DFT results

At the HSE06 hybrid DFT level, Bi2NF3 (space group P-4m2) shows a theoretical Eg^dir of 3.32 eV.